DFT results

formula  space group  method  electron effective mass along the b axis [m0]  m_e* along a [m0]  electron effective mass along c [m0]
Ba₂LaCu₂CoO₇  Pmmm  r2SCAN+U  0.22  3.4  16